Task: estimate the r2SCAN meta-GGA result for Na2Mn3O4 in C2/c, no. 15.
Answer: magnetic moment per formula unit 0.00 μB

Task: estimate the r2SCAN meta-GGA result for Ba3Ta4O12 in Im-3m, no. 229.
Answer: magnetic moment per formula unit 0.00 μB